First-principles data

Compound	Symmetry	Method	Result
trigonal Pd₃P₂Se₆S₂	No. 164	r2SCAN+rVV10	highest phonon frequency ω_max 729 1/cm; highest zone-centre LO frequency 729 1/cm; ⟨ωph⟩ 201 1/cm; ΘD from the first moment of the phonon DOS 386 K; largest phonon DOS gap 301 1/cm; zero-point energy (ZPE) 37.4 meV per atom
tetragonal TiSb₂ (titanium diantimonide)	No. 140	DFT (r2SCAN)	highest phonon frequency ω_max 277 1/cm; ⟨ωph⟩ 153 1/cm; ΘD from the first moment of the phonon DOS 294 K; largest phonon DOS gap 0 1/cm; zero-point energy (ZPE) 28.5 meV per atom; specific isochoric heat capacity cv at T = 298 K 0.244 J/g·K
C2H8Cl2MnN4O2	Iba2	r2SCAN+rVV10	highest phonon frequency ω_max 3644 1/cm; highest zone-centre LO frequency 3644 1/cm; ⟨ωph⟩ 1034 1/cm; ΘD from the first moment of the phonon DOS 1983 K; largest phonon DOS gap 1667 1/cm; zero-point energy (ZPE) 192.2 meV per atom
monoclinic Ba₅SrTe₆	No. 12	r2SCAN+rVV10	highest phonon frequency ω_max 145 1/cm; highest zone-centre LO frequency 145 1/cm; ⟨ωph⟩ 84 1/cm; ΘD from the first moment of the phonon DOS 161 K; largest phonon DOS gap 0 1/cm; zero-point energy (ZPE) 15.6 meV per atom